r2SCAN+rVV10 run on Ba2 O5 Pd1 Ti1 in P4/mmm, tetragonal finished: theoretical density = 6.70 g/cm3, energy relative to competing phases = -3 meV per atom, cohesive energy per atom = 5.90 eV atom⁻¹
HSE06 run on Ba4 Cd1 O5 in I4/m, tetragonal finished: theoretical density = 6.347 g/cm3, average nearest-neighbour interatomic distance = 2.540 Å, unit cell dimension a = 8.437 Å, unit cell dimension c = 5.452 Å, mean distance d_avg of the 6 nearest atoms from the Cd site = 2.545 Å